First-principles data

[DFT-PBE] LiYGa in Immm: volume of the unit cell = 255.6 Å³, number of atoms in the cell = 12
[MACE-MPA-0+D3(BJ) (machine-learned potential)] Mg₂SnTe₃ in Immm: unit cell volume (Z = 2) = 327.4 Å³, volume per atom = 27.28 Å³
[DFT-r2SCAN] Ti6Mn5Fe in Immm: volume of the conventional unit cell (24 atoms) = 330.0 Å³
[DFT-PBEsol] Co₆Zn₃SiGe₂ in Cmmm (remark: doubtful: it relaxed to a cell whose proportions differ from the given one's by over 8%): unit cell volume (Z = 2) = 268.8 Å³
[DFT (LDA)] Ga6P3SbAs2 in Cm: volume of the conventional unit cell = 522.0 Å³, number of formula units Z = 2
[DFT-PBEsol] CdHgSTe in P3m1: cell volume = 236.6 Å³, number of formula units Z = 2
[DFT-r2SCAN] Fe₅Sn₇ in I4mm: unit cell volume = 468.0 Å³, number of atoms in the cell = 24
[DFT-PBEsol] rock-salt SnSb in Fm3̄m: conventional cell volume (8 atoms) = 229.9 Å³
[SevenNet-0+D3(BJ) (machine-learned potential)] RbCdCO₃F in P6̄m2: volume of the conventional unit cell (Z = 1) = 103.8 Å³, volume per atom = 14.83 Å³
[DFT-r2SCAN] SrCe₂Se₂F₄ in I4/mmm: cell volume V (Z = 2) = 337.5 Å³
[PET-OMat-S (machine-learned potential)] CsKGe2As2 in P3m1: cell volume V = 181.9 Å³, number of formula units Z = 1, volume per atom = 30.31 Å³
[DFT-PBEsol] LaAlGe in P6/mmm: cell volume = 141.9 Å³, number of formula units Z = 2